| Compound | Symmetry | Method | Result |
|---|---|---|---|
| molybdenum diphosphide (MoP<sub>2</sub>) | Cmc2<sub>1</sub> | MS1 | unit cell volume (Z = 4) 175.7 Å³ |
| L12 Pd3Fe | Pm-3m | LAK | unit cell volume (Z = 1) 61.90 Å³ |
| ordered Cs<sub>2</sub>Zn<sub>0.5</sub>Cd<sub>0.5</sub>SbH | Pm | PBEsol | unit cell volume 358.6 Å³; number of atoms in the cell 10 |
| Zr3PtS4Se4 | P3m1 | r²SCAN+D3(BJ) | unit cell volume (12 atoms) 278.1 Å³ |
| S | Pm-3m | SevenNet-l3i5 (machine-learned potential) | unit cell volume 17.01 Å³; number of atoms in the cell 1 |
| Hg4 S1 Se1 Te2 | R3m | Stillinger-Weber (force field) | unit cell volume (hexagonal axes) 718.2 Å³; number of formula units Z 3 |
| Cs1 I2 Na1 | Pna2<sub>1</sub> | PBE | unit cell volume 821.6 Å³; number of formula units Z 4 |
| S3 Sc6 Se2 Te1 | C2/m | r²SCAN | unit cell volume (Z = 2) 475.4 Å³ |